Task: estimate the PBE+D3(BJ) result for w-BN in P63mc.
Answer: cell volume V (Z = 2) 23.60 Å³ and volume per atom 5.901 Å³